Calculated properties

PdAlO2 (space group R-3m)
functional: r2SCAN meta-GGA
conventional cell volume (hexagonal axes, 12 atoms): 124.3 Å³
volume per atom: 10.36 Å³